| Formula | Space group | Functional | Result |
|---|---|---|---|
| monoclinic CdGa4 | #12 | GGA-PBEsol | cell volume V 196.4 Å³; number of formula units Z 2 |
| cubic V4TaHf | #216 | GGA-PBE | cell volume V 376.3 Å³; number of atoms in the cell 24; volume per atom 15.68 Å³ |
| trigonal Al2Co3Mn | #164 | GGA-PBEsol | cell volume V 134.1 Å³; number of formula units Z 2 |
| orthorhombic CdCeCsSe3 | #63 | r2SCAN+rVV10 | cell volume V 788.6 Å³; number of atoms in the cell 24 |